According to r2SCAN+rVV10, C$_{49}$H$_{26}$ [P1, triclinic] has an avg. Bader charge (C) of -0.02 e and an avg. Bader charge (H) of 0.05 e.

At the HSE level, Cs$_2$MoOBr$_5$ [I4mm, tetragonal] shows a min. optical phonon freq. at Γ (imag. as negative) of 11.17 cm⁻¹.

At the r²SCAN level, RhSi$_2$O(PO$_4$)$_3$ [P321, trigonal] shows an elastic stiffness constant C$_{11}$ of 114 GPa, an elastic stiffness constant C$_{12}$ of 22.6 GPa, an elastic stiffness constant C$_{13}$ of 18.1 GPa, an elastic stiffness constant C$_{33}$ of 81.9 GPa, an elastic stiffness constant C$_{44}$ of 40.6 GPa and an elastic stiffness constant C$_{14}$ of -1.3 GPa.

At the r²SCAN level, a neutral cobalt-on-nickel antisite (13-fold site) in Ti$_3$Co$_4$Ni$_2$Al$_3$ [P4mm, tetragonal] (48-atom host supercell, chemical potentials taken from the elemental phases) (remark: doubtful) shows a formation energy E$_f$ of -0.15 eV.

According to HSE, K2ZnMnCl6 [R-3] has a calculated E$_g$ of 3.80 eV.

According to r2SCAN with HSE06 band edges, AgAlP2S6 [Fdd2] has a p-type limit of E$_F$ − E$_V$ of 0.54 eV and an n-type pinning energy below the conduction band minimum of 1.68 eV.

At the r²SCAN level, Hf$_4$TaN$_4$ [I4/m, tetragonal] shows an atomic volume of 12.5 Å³ per atom.

According to r2SCAN+rVV10, CsSc$_2$Br$_6$ [C2/m, monoclinic] has an elongation of the Wulff polyhedron of 1.26, an equilibrium morphology flatness of 1.08, a fractional area of the dominant set of symmetry-equivalent faces on the Wulff polyhedron of 37 %, a mean surface energy of the equilibrium morphology of 0.21 J/m2, a formation energy of a 5-nanometer particle of -1.858 eV atom⁻¹ and a sphericity of the equilibrium crystal shape of 0.911.

At the r²SCAN level, Be2GeSiP4 [I-4] shows a bulk modulus B of 95 GPa.

At the r2SCAN+rVV10 level, the NaCl-type TbAs(100)/cubic LiI(100) interface (remark: this method failed a lab check: work of separation) shows an interface separation energy of 0.847 J/m2.

According to r²SCAN, PdPtSb [Pnma] has a Sb 5p PDOS per atom integrated over occupied states of 3.2 and a band center ε_5p − E$_F$ of occupied Sb states of -4.58 eV.

At the GGA-PBEsol level, ruthenium incorporated on the iridium sublattice in IrPt$_2$ [P$\bar{3}$m1, trigonal] (site fraction 1/9) shows a substitutional energy of -0.16 eV.

According to r²SCAN, Cs$_8$HfMo$_6$O$_{24}$ [C2/m, monoclinic] has a conduction-band effective mass of 9.30 mₑ.

According to r2SCAN+rVV10 shifted to the HSE06 gap, Na3NdTm2Te6 [C2/m] has a refractive index at 589 nm normal to the ab plane of 2.73, an index of refraction for b-polarized light (589 nm) of 3.05 and a refractive index along the a axis at 589 nm of 3.06.

According to r2SCAN+rVV10 with HSE06 band edges, cubic CdS(100) contacted by tetragonal TiAl$_3$(001) (remark: this method failed a lab check: a barrier's change between two metals on one substrate) has a Schottky barrier height for electrons of 0.703 eV and a Schottky barrier height for holes of 1.41 eV.

At the HSE level, MoZr$_3$Nb$_2$N$_6$ [P$\bar{6}$m2, hexagonal] (at the lattice parameters of HfZr$_3$Nb$_2$N$_6$) shows a mean density of states in a window of roughly ±0.4 eV centred on E$_F$ of 0.373 states/eV per atom.

According to r2SCAN with HSE06 band edges, Ge on C's site in 4H-SiC [P63mc] (site 2b at 1/3 2/3 0.44, in the growth that favours it most) (remark: further charges may be stable) has a formation energy (E$_F$ = E$_g$/2) of 4.23 eV.

According to r2SCAN+U, wolframite-type NiMoO$_4$ [P2/c, monoclinic] (at T = 600 K) has a Λ$_{median}$ of heat-carrying phonons of 9.2 nm, a median group velocity of heat-carrying phonons of 3.5 km s⁻¹ and a median lifetime of the phonons responsible for heat conduction of 2.5 ps.

At the r²SCAN level, AgBiIn$_4$S$_8$ [R3m, rhombohedral] shows an energy above the hull (EAH) of 22 meV/atom, a cohesive energy of 3.38 eV atom⁻¹, a D$_{calc}$ of 5.11 g/cm3 and an energy of formation including the spin-orbit interaction of -0.613 eV atom⁻¹.

At the r2SCAN+rVV10 level, C12H14N2O3 [P-1] shows a C 2p PDOS per atom integrated over occupied states of 2.8, a band center ε_2p − E$_{VBM}$ of occupied C states of -5.13 eV, a H 1s PDOS per atom integrated over occupied states of 0.7, a band center ε_1s − E$_{VBM}$ of occupied H states of -5.40 eV, an O 2p PDOS per atom integrated over occupied states of 4.4 and a band center ε_2p − E$_{VBM}$ of occupied O states of -3.79 eV.

At the r2SCAN+rVV10 level, K$_2$OsBr$_6$ [C2/m, monoclinic] shows an energy above the hull (EAH) of 0.0 meV/atom, a cohesive energy of 3.20 eV atom⁻¹, a D$_{calc}$ of 4.66 g/cm3 and an energy of formation including the spin-orbit interaction of -1.055 eV atom⁻¹.

At the r²SCAN level, FeSeS [P2/m, monoclinic] shows a splitting of the top two valence bands of 0.24 eV.

According to HSE06 + SOC, electrons in Ca2PN3 [Cmce] has an absolute Seebeck coefficient S(T = 900 K) at doping level N = 1e+18 cm⁻³ of -659 μV/K, an absolute Seebeck coefficient S(T = 900 K) at doping level N = 1e+19 cm⁻³ of -462 μV/K, an absolute Seebeck coefficient S(T = 900 K) at doping level N = 1e+20 cm⁻³ of -277 μV/K and an absolute Seebeck coefficient S(T = 900 K) at doping level N = 1e+21 cm⁻³ of -132 μV/K.

At the r2SCAN+rVV10 level, Cu(111) on top of IrO$_2$(101) (rutile structure) shows a work of interfacial separation per unit area of 2.39 J/m2, a min(W$_{sep}$, 2γ_metal) of 2.39 J/m2, an equilibrium wetting angle θ$_{eq}$ of 73 ° and an interfacial distance of 1.56 Å.

At the PET-OMAD-S (machine-learned potential) level, Na4AuBr2Cl [P2/m] shows a min. optical phonon freq. at Γ (imag. as negative) of 40.69 cm⁻¹.

At the r²SCAN level, Sc$_6$PtAs$_2$ [P$\bar{6}$2m, hexagonal] shows a magnetisation μ$_{0M}$ of 0.29 T and a spin polarization at E$_F$ of 59 %.

According to r²SCAN, CsNaTiF$_6$ [Pbcm, orthorhombic] has an ε(0) of 7.9.

According to r²SCAN, Sr$_2$Rh$_2$Zn [Immm, orthorhombic] has a D$_{calc}$ of 6.61 g/cm3, a ΔE vs. competing phases of -1 meV/atom, a cohesive energy of 3.56 eV atom⁻¹ and a D(E$_F$) of 0.41 per eV per atom.

According to r²SCAN, CdAl$_2$SeS$_3$ [P1, triclinic] (at T = 300 K) has an intragrain lattice thermal conductivity along a for a grain size of 100 nm of 2.7 W m⁻¹ K⁻¹, a lattice thermal conductivity along the b axis within a single 100 nm grain of 2.6 W m⁻¹ K⁻¹ and a κ$_L$ along c in a single 100 nm grain of 2.8 W m⁻¹ K⁻¹.

According to r²SCAN, GdIrH6 [R-3m] has a nearest-neighbour bond length d(Ir–H) of 1.65 Å and a nearest-neighbour bond length d(Gd–H) of 2.48 Å.

According to r2SCAN+rVV10, La$_3$BiO$_4$Br$_4$ [Pmm2, orthorhombic] has a bulk modulus B of 52 GPa.

At the r2SCAN+rVV10 level, SrYAuTe$_2$S [Cmcm, orthorhombic] shows a splitting of the top two valence bands of 0.09 eV.